First-principles data

Calculations on Mg8PtCu2 in C2/m, No. 12 with r2SCAN meta-GGA yield a cell volume V of 405.2 Å³ and a number of atoms in the cell of 22.

Calculations on VB in I41/amd, No. 141 with HSE06 hybrid DFT yield a conventional cell volume (16 atoms) of 140.8 Å³.